Calculated properties

Crystal & Space group & Theory & Result \\
\hline
SrAg2Zn & R3m & DFT-r2SCAN & unit cell volume (hexagonal axes) 292.4 Å³; number of atoms in the cell 12; volume per atom 24.37 Å³ \\
ZnMoO$_{3}$(TeO$_{3}$) & No. 146 & DFT-r2SCAN & unit cell volume (hexagonal axes, 27 atoms) 391.5 Å³ \\
Cs2NaGaF6 & Fm-3m & vdW-DF-cx & unit cell volume (40 atoms) 647.9 Å³ \\
Th3P4-type Nd$_{3}$Te$_{4}$ & - & DFT-HSE06 & unit cell volume (28 atoms) 861.8 Å³ \\
PbGe$_{3}$SSe$_{3}$ & No. 8 & WC & unit cell volume 366.0 Å³; number of formula units Z 2 \\
Pd$_{2}$AgSn$_{2}$ & No. 164 & HISS+SOC & unit cell volume 97.90 Å³; number of atoms in the cell 5 \\
MgWN$_{2}$ & No. 160 & DFT-r2SCAN & unit cell volume (hexagonal axes) 117.4 Å³; number of atoms in the cell 12 \\
B2 TiPd & No. 221 & MEAM (force field) & unit cell volume (Z = 1) 31.21 Å³ \\
MgAu$_{2}$ & No. 139 & DFT-r2SCAN & unit cell volume 105.5 Å³; number of formula units Z 2 \\
Ta$_{4}$NiAl & No. 125 & DFT-r2SCAN & unit cell volume 195.5 Å³; number of atoms in the cell 12 \\
HfVGa & No. 74 & DFT-r2SCAN & unit cell volume (Z = 4) 202.6 Å³; volume per atom 16.88 Å³ \\
KYTe$_{2}$ & No. 166 & DFT-HSE06 & unit cell volume (hexagonal axes, Z = 3) 427.9 Å³ \\
RhVO$_{4}$ & No. 4 & r2SCAN+U & unit cell volume (Z = 2) 121.6 Å³ \\
Zr2Cr3Si5 & Fmmm & DFT-r2SCAN & unit cell volume 606.8 Å³; number of atoms in the cell 40 \\
ScAu$_{4}$Al & No. 216 & OFR2 & unit cell volume (24 atoms) 445.0 Å³; volume per atom 18.54 Å³ \\
Co$_{4}$Pt & No. 164 & DFT-r2SCAN & unit cell volume (Z = 1) 59.45 Å³ \\
Sr$_{3}$Fe$_{2}$O$_{6}$ & No. 139 & DFT (LDA) & unit cell volume 276.4 Å³; number of formula units Z 2; volume per atom 12.56 Å³ \\
K$_{2}$BaCd$_{2}$Te$_{4}$ & No. 12 & MACE-MPA-0+D3(BJ) (machine-learned potential) & unit cell volume (18 atoms) 683.1 Å³; volume per atom 37.95 Å³ \\
CaCuTe$_{2}$ & No. 123 & DFT-r2SCAN & unit cell volume 109.6 Å³; number of atoms in the cell 4 \\
Ga6Se5S & P3m1 & HSE06+D3(BJ) & unit cell volume (Z = 1) 277.2 Å³ \\
HfTaMn$_{2}$ & No. 123 & DFT-r2SCAN & unit cell volume 59.28 Å³; number of formula units Z 1; volume per atom 14.82 Å³ \\
Pb2SnSe3 & Immm & DFT-r2SCAN & unit cell volume (12 atoms) 345.2 Å³ \\
LiLu$_{2}$O$_{2}$N & No. 164 & DFT-r2SCAN & unit cell volume 72.78 Å³; number of atoms in the cell 6 \\
LuCoSi & No. 129 & SevenNet-0 (machine-learned potential) & unit cell volume (Z = 2) 99.97 Å³ \\